Simulation summary

| compound | space group | method | result |
|---|---|---|---|
| Ac$_{4}$O$_{4}$BrCl$_{3}$ | I4mm | MACE-MPA-0 (machine-learned potential) | volume of the conventional unit cell 534.9 Å³; number of formula units Z 2 |
| La$_{2}$IrAs | R-3m | r²SCAN+rVV10 | unit cell volume (hexagonal axes, Z = 3) 328.4 Å³; volume per atom 27.37 Å³ |